Calculated properties

DFT (LDA) run on MgBeHg₂Te₄ in I4̄2m finished: mean electron effective mass = 0.05 m_e
DFT (r2SCAN) run on TiSiC₂ in Pmc2₁ finished: mean electron effective mass = 0.96 m_e